Reported measurements

formula & method & conventional cell volume [Å³] \\
\hline
CuI (zinc blende, F-43m, 8 atoms per cell) & experiment & 221 \\
CaMg(CO3)2 (dolomite, R-3, hexagonal axes, 30 atoms per cell) & experiment & 320 \\